Calculated properties

compound  symmetry  theory  result
Mg2InBi2  P-3m1  r2SCAN meta-GGA  unit cell volume 150.4 Å³; number of atoms in the cell 5
TiNbRu4Al2  Pmm2  GAM  cell volume 117.5 Å³; number of formula units Z 1; volume per atom 14.68 Å³
GaLi$_{2}$Pd  F$\bar{4}$3m, cubic  r2SCAN meta-GGA  unit cell volume 221.0 Å³; number of formula units Z 4
B$_{2}$La$_{2}$NiPtRh$_{4}$  I4/mmm, tetragonal  HISS  unit cell volume (20 atoms) 301.6 Å³